Calculated properties

[MACE-MPA-0 (machine-learned potential)] orthorhombic Pb3S4Zn (Amm2) (remark: without LO-TO splitting): top zone-centre optical mode = 273 1/cm